DFT (r2SCAN) gives NaNb$_{2}$O$_{4}$(AsO$_{4}$) in P2$_{1}$/c, monoclinic a volume of the conventional unit cell (Z = 4) of 624.5 Å³.
r2SCAN+rVV10 predicts that Ca$_{5}$Bi$_{2}$Se$_{2}$S$_{6}$ in P$\bar{3}$m1, trigonal has a conventional cell volume of 369.8 Å³, a number of atoms in the cell of 15 and a volume per atom of 24.65 Å³.
DFT (PBEsol) predicts that alpha-Mg$_{2}$C$_{3}$ has a unit-cell volume (10 atoms) of 124.9 Å³.
DFT (r2SCAN) predicts that CaMo$_{4}$Au$_{2}$ in Cmmm, orthorhombic has a unit cell volume (Z = 22) of 2778 Å³.
PET-OMat-S (machine-learned potential) gives hcp Tc in P6$_{3}$/mmc, hexagonal a unit cell volume of 28.79 Å³ and a number of atoms in the cell of 2.
r2SCAN+D4 predicts that GeSe in R-3m has a unit-cell volume (hexagonal axes, Z = 6) of 333.6 Å³ and a volume per atom of 27.80 Å³.
optB86b-vdW gives CdNbAu$_{2}$ in P4/mmm, tetragonal a unit cell volume of 72.08 Å³ and a number of formula units Z of 1.
EAM (force field) predicts that NiPt in C2/m, monoclinic has a cell volume V of 100.8 Å³ and a number of formula units Z of 4.
PET-MAD-S 1.6 (machine-learned potential) gives CdSe in R3m, rhombohedral a conventional cell volume (hexagonal axes) of 865.4 Å³ and a number of formula units Z of 15.
SevenNet-0 (machine-learned potential) predicts that YPtP$_{2}$ in I$\bar{4}$m2, tetragonal has a cell volume V of 151.9 Å³ and a number of atoms in the cell of 8.
AM05 gives V$_{3}$Fe in Pm$\bar{3}$n, cubic a cell volume (Z = 2) of 96.67 Å³.
r2SCAN50 gives BiSbIn$_{2}$O$_{6}$ in R3, rhombohedral a volume of the conventional unit cell (hexagonal axes) of 453.0 Å³ and a number of atoms in the cell of 30.